First-principles data

Cr2VS4 in C2/m by r²SCAN -> conventional cell volume 234.8 Å³, number of formula units Z 2, volume per atom 16.77 Å³
Ti₃TaNb₂Ge₄ in Amm2, No. 38 by PBEsol -> unit-cell volume 318.9 Å³, number of atoms in the cell 20, volume per atom 15.95 Å³
CuPb₂ in Fm3̄m, No. 225 by PBEsol -> volume of the unit cell 293.8 Å³, number of formula units Z 4
Nb₃N₂ in R3̄c, No. 167 by PBEsol -> conventional cell volume (hexagonal axes, 30 atoms) 365.4 Å³
FeNiP in P6̄2m, No. 189 by r²SCAN -> unit cell volume 98.37 Å³, number of formula units Z 3
HfGeN₂ in C2/m, No. 12 by PBEsol -> unit-cell volume 209.8 Å³, number of atoms in the cell 16
Ru₄Si₃ in Pnma, No. 62 by r²SCAN -> unit cell volume (28 atoms) 355.3 Å³
Mg₂Cd₄S₅Te in Cm, No. 8 by HSE06 -> volume of the unit cell (Z = 2) 627.4 Å³
Li₆Ag₃Sn in P4/mmm, No. 123 by r²SCAN -> unit-cell volume 168.1 Å³, number of formula units Z 1
GaScO₃ in R3m, No. 160 by RPBE -> cell volume V (hexagonal axes, Z = 3) 184.5 Å³
VSnSSe₃ in P3m1, No. 156 by PBE+D3(BJ) -> unit cell volume 129.9 Å³, number of formula units Z 1, volume per atom 21.64 Å³
sodalite-type Sr₄Al₆O₁₂Te by r²SCAN -> unit cell volume 828.9 Å³, number of atoms in the cell 46
ZnGaSbS in R3m, No. 160 by PET-OMat-S (machine-learned potential) -> unit cell volume (hexagonal axes, 12 atoms) 304.5 Å³, volume per atom 25.37 Å³
GaAlSb2 in R3m by LDA -> unit-cell volume (hexagonal axes) 674.1 Å³, number of atoms in the cell 24
cubic antiperovskite Sr3GeO in Pm-3m by r2SCAN+D3(BJ) -> unit-cell volume 126.9 Å³, number of atoms in the cell 5, volume per atom 25.38 Å³
chalcopyrite BeSnP₂ by r²SCAN -> unit cell volume (16 atoms) 318.4 Å³, volume per atom 19.90 Å³
Zr₄NiCu in P4/mmm, No. 123 by OFR2 -> conventional cell volume (6 atoms) 111.2 Å³
BaCa₂Se₂S in Imm2, No. 44 by r2SCAN+SOC -> conventional cell volume (12 atoms) 345.1 Å³, volume per atom 28.76 Å³
antiperovskite Sc₃InN in Pm3̄m, No. 221 by MACE-MPA-0 (machine-learned potential) -> volume of the conventional unit cell (5 atoms) 89.65 Å³
bismuth tantalate in Cmmm, No. 65 by PBEsol -> unit cell volume (Z = 2) 169.2 Å³
SnGe₆Pb in R3m, No. 160 by LDA -> volume of the unit cell (hexagonal axes, 24 atoms) 622.1 Å³
BaCrAs in P4/nmm by r2SCAN+rVV10 -> unit cell volume 153.0 Å³, number of formula units Z 2
Sr₃SnSe₄ in Pmm2, No. 25 by r2SCAN+rVV10 -> cell volume V (Z = 1) 239.0 Å³
barium tellurite in R3m, No. 160 by PBE -> unit cell volume (hexagonal axes) 288.9 Å³, number of atoms in the cell 15
B20 cobalt monogermanide by PET-OMat-S (machine-learned potential) -> cell volume V (8 atoms) 99.93 Å³
CaMg2NP in P4/mmm by LDA -> unit-cell volume (5 atoms) 79.04 Å³, volume per atom 15.81 Å³
Ba₂SrZr₃O₉ in P4/mmm, No. 123 by SevenNet-l3i5 (machine-learned potential) -> unit cell volume (15 atoms) 228.0 Å³
Ag in Im-3m by vdW-DF-cx -> unit cell volume (2 atoms) 34.29 Å³, volume per atom 17.15 Å³
Sr2AuScO4 in I4/mcm by r²SCAN -> unit cell volume 529.0 Å³, number of formula units Z 4
beryllium chloride in P3̄m1, No. 164 by PBE+D3(BJ) -> unit-cell volume (Z = 1) 51.80 Å³
MgZn₅S₆ in P3m1, No. 156 by PBE -> volume of the conventional unit cell (Z = 1) 247.5 Å³, volume per atom 20.63 Å³
TmZn in Pm3̄m, No. 221 by LDA -> unit cell volume (2 atoms) 40.82 Å³